DFT results

Q: What does r²SCAN+rVV10 and r²SCAN give for Ag$_2$HgGeTe$_2$S$_2$ in C2, no. 5 (remark: signs depend on the cell's orientation)?
A: The piezoelectric stress coefficient (e14) is 0.12 C/m², the piezoelectric stress coefficient (e16) is -0.32 C/m², the piezoelectric stress coefficient (e21) is -0.17 C/m², the piezoelectric stress coefficient (e22) is -0.02 C/m², the piezoelectric stress coefficient (e23) is 0.23 C/m² and the piezoelectric stress coefficient (e25) is 0.20 C/m².

Q: What does r²SCAN+rVV10 and r²SCAN give for ZnGa$_2$Te$_3$Se in P1, no. 1 (remark: signs depend on the cell's orientation)?
A: The piezoelectric stress coefficient (e31) is -0.01 C/m², the piezoelectric stress coefficient (e32) is 0.03 C/m², the piezoelectric stress coefficient (e33) is -0.03 C/m², the piezoelectric stress coefficient (e34) is 0.02 C/m², the piezoelectric stress coefficient (e35) is 0.01 C/m² and the piezoelectric stress coefficient (e36) is -0.06 C/m².

Q: What does DFT (r2SCAN) give for K$_2$HAsO$_4$·6H$_2$O in Cc, no. 9 (remark: signs depend on the cell's orientation)?
A: The piezoelectric stress coefficient (e11) is 0.12 C/m², the piezoelectric stress coefficient (e12) is 0.00 C/m², the piezoelectric stress coefficient (e13) is 0.09 C/m², the piezoelectric stress coefficient (e15) is -0.03 C/m², the piezoelectric stress coefficient (e24) is 0.09 C/m² and the piezoelectric stress coefficient (e26) is 0.01 C/m².

Task: estimate the r²SCAN+rVV10 and r²SCAN result for SeF in P1, no. 1 (remark: signs depend on the cell's orientation).
Answer: piezoelectric stress coefficient (e31) -0.15 C/m², piezoelectric stress coefficient (e32) -0.04 C/m², piezoelectric stress coefficient (e33) -0.54 C/m², piezoelectric stress coefficient (e34) 0.02 C/m², piezoelectric stress coefficient (e35) 0.07 C/m² and piezoelectric stress coefficient (e36) 0.03 C/m²

Q: What does r²SCAN+U and HSE06 give for InAlCrF$_6$ in C2, no. 5 (remark: signs depend on the cell's orientation)?
A: The piezoelectric stress coefficient (e14) is -0.01 C/m², the piezoelectric stress coefficient (e16) is 0.14 C/m², the piezoelectric stress coefficient (e21) is 0.34 C/m², the piezoelectric stress coefficient (e22) is 0.10 C/m², the piezoelectric stress coefficient (e23) is 0.24 C/m² and the piezoelectric stress coefficient (e25) is 0.02 C/m².

Task: estimate the r²SCAN+U and HSE06 result for ordered inverse spinel Mn$_2$TiO$_4$ (remark: signs depend on the cell's orientation).
Answer: piezoelectric stress coefficient (e14) -0.02 C/m²

Task: estimate the DFT (r2SCAN) result for Na$_5$Nd$_4$Ge$_4$O$_{16}$F in I$\bar{4}$, no. 82 (remark: signs depend on the cell's orientation).
Answer: piezoelectric stress coefficient (e14) -0.05 C/m², piezoelectric stress coefficient (e15) -0.05 C/m², piezoelectric stress coefficient (e31) -0.08 C/m² and piezoelectric stress coefficient (e36) -0.20 C/m²

Q: What does DFT (r2SCAN) give for LaBS$_3$ in Pna2$_1$, no. 33 (remark: signs depend on the cell's orientation)?
A: The piezoelectric stress coefficient (e15) is -0.33 C/m², the piezoelectric stress coefficient (e24) is -0.11 C/m², the piezoelectric stress coefficient (e31) is -0.21 C/m², the piezoelectric stress coefficient (e32) is -0.16 C/m² and the piezoelectric stress coefficient (e33) is 0.06 C/m².

Task: estimate the DFT (r2SCAN) result for La3Ga5SiO14 in P3 (remark: signs depend on the cell's orientation).
Answer: piezoelectric stress coefficient (e11) -0.25 C/m², piezoelectric stress coefficient (e14) -0.01 C/m², piezoelectric stress coefficient (e15) 0.25 C/m², piezoelectric stress coefficient (e22) 0.64 C/m², piezoelectric stress coefficient (e31) 3.64 C/m² and piezoelectric stress coefficient (e33) 3.51 C/m²

Q: What does r²SCAN+U and HSE06 give for Bi$_2$NiGaO$_6$ in R3, no. 146 (remark: signs depend on the cell's orientation)?
A: The piezoelectric stress coefficient (e11) is -0.07 C/m², the piezoelectric stress coefficient (e14) is -0.20 C/m², the piezoelectric stress coefficient (e15) is 1.14 C/m², the piezoelectric stress coefficient (e22) is 0.57 C/m², the piezoelectric stress coefficient (e31) is 1.64 C/m² and the piezoelectric stress coefficient (e33) is 1.98 C/m².

Q: What does r²SCAN+rVV10 and r²SCAN give for GeP2S6 in R3 (remark: signs depend on the cell's orientation)?
A: The piezoelectric stress coefficient (e11) is 0.01 C/m², the piezoelectric stress coefficient (e14) is -0.04 C/m², the piezoelectric stress coefficient (e15) is 0.03 C/m², the piezoelectric stress coefficient (e22) is -0.28 C/m², the piezoelectric stress coefficient (e31) is -0.02 C/m² and the piezoelectric stress coefficient (e33) is 0.05 C/m².

Q: What does DFT (r2SCAN) give for BeS in P6$_3$mc, no. 186 (remark: signs depend on the cell's orientation)?
A: The piezoelectric stress coefficient (e15) is 0.13 C/m², the piezoelectric stress coefficient (e31) is 0.13 C/m² and the piezoelectric stress coefficient (e33) is -0.27 C/m².

Task: estimate the DFT (r2SCAN) result for SrMg2CrN4 in Pmn21 (remark: signs depend on the cell's orientation).
Answer: piezoelectric stress coefficient (e15) 0.08 C/m², piezoelectric stress coefficient (e24) 0.70 C/m², piezoelectric stress coefficient (e31) 0.53 C/m², piezoelectric stress coefficient (e32) 0.12 C/m² and piezoelectric stress coefficient (e33) -0.67 C/m²

Q: What does DFT (r2SCAN) give for Ba$_2$As$_6$O$_{11}$ in P1, no. 1 (remark: signs depend on the cell's orientation)?
A: The piezoelectric stress coefficient (e11) is -0.06 C/m², the piezoelectric stress coefficient (e12) is -0.02 C/m², the piezoelectric stress coefficient (e13) is -0.21 C/m², the piezoelectric stress coefficient (e14) is -0.12 C/m², the piezoelectric stress coefficient (e15) is -0.07 C/m² and the piezoelectric stress coefficient (e16) is 0.12 C/m².

Q: What does r²SCAN+U and HSE06 give for AlO3Ti in #1 (remark: signs depend on the cell's orientation)?
A: The piezoelectric stress coefficient (e21) is -0.26 C/m², the piezoelectric stress coefficient (e22) is -0.16 C/m², the piezoelectric stress coefficient (e23) is 0.20 C/m², the piezoelectric stress coefficient (e24) is 0.25 C/m², the piezoelectric stress coefficient (e25) is -0.15 C/m² and the piezoelectric stress coefficient (e26) is -0.09 C/m².

Q: What does DFT (r2SCAN) give for CuGe$_2$P$_3$ in Cc, no. 9 (remark: signs depend on the cell's orientation)?
A: The piezoelectric stress coefficient (e31) is 0.07 C/m², the piezoelectric stress coefficient (e32) is 0.08 C/m², the piezoelectric stress coefficient (e33) is -0.32 C/m² and the piezoelectric stress coefficient (e35) is 0.04 C/m².

Task: estimate the r²SCAN+U and HSE06 result for ScV2O6 in Cm (remark: signs depend on the cell's orientation).
Answer: piezoelectric stress coefficient (e31) 0.04 C/m², piezoelectric stress coefficient (e32) 0.51 C/m², piezoelectric stress coefficient (e33) -0.06 C/m² and piezoelectric stress coefficient (e35) -0.08 C/m²

Task: estimate the r²SCAN+rVV10 and r²SCAN result for (H$_3$O)Al(H$_5$O$_2$)F$_5$·2H$_2$O in Pc, no. 7 (remark: signs depend on the cell's orientation).
Answer: piezoelectric stress coefficient (e31) -0.01 C/m², piezoelectric stress coefficient (e32) 0.03 C/m², piezoelectric stress coefficient (e33) 0.35 C/m² and piezoelectric stress coefficient (e35) -0.03 C/m²

Task: estimate the r²SCAN+rVV10 and r²SCAN result for Be2(BO3)(OH)·H2O in P1 (remark: signs depend on the cell's orientation).
Answer: piezoelectric stress coefficient (e21) 0.30 C/m², piezoelectric stress coefficient (e22) 0.34 C/m², piezoelectric stress coefficient (e23) 0.27 C/m², piezoelectric stress coefficient (e24) 0.00 C/m², piezoelectric stress coefficient (e25) 0.02 C/m² and piezoelectric stress coefficient (e26) -0.09 C/m²

Q: What does r²SCAN+U and HSE06 give for FeTiSbO6 in P42nm (remark: signs depend on the cell's orientation)?
A: The piezoelectric stress coefficient (e15) is -0.27 C/m², the piezoelectric stress coefficient (e31) is -0.41 C/m² and the piezoelectric stress coefficient (e33) is -0.06 C/m².

Task: estimate the r²SCAN+rVV10 and r²SCAN result for ErAgTe$_2$ in P$\bar{4}$2$_1$m, no. 113 (remark: signs depend on the cell's orientation).
Answer: piezoelectric stress coefficient (e14) -0.10 C/m² and piezoelectric stress coefficient (e36) -0.56 C/m²

Task: estimate the DFT (r2SCAN) result for half-Heusler NbIrGe in F$\bar{4}$3m, no. 216 (remark: signs depend on the cell's orientation).
Answer: piezoelectric stress coefficient (e14) -0.13 C/m²

Task: estimate the DFT (r2SCAN) result for V$_2$WO$_8$ in Cm, no. 8 (remark: signs depend on the cell's orientation).
Answer: piezoelectric stress coefficient (e31) 0.14 C/m², piezoelectric stress coefficient (e32) 0.26 C/m², piezoelectric stress coefficient (e33) -0.99 C/m² and piezoelectric stress coefficient (e35) 0.00 C/m²

Task: estimate the DFT (r2SCAN) result for AlSiP in R3m, no. 160 (remark: signs depend on the cell's orientation).
Answer: piezoelectric stress coefficient (e15) 0.04 C/m², piezoelectric stress coefficient (e22) 0.01 C/m², piezoelectric stress coefficient (e31) 0.01 C/m² and piezoelectric stress coefficient (e33) 0.03 C/m²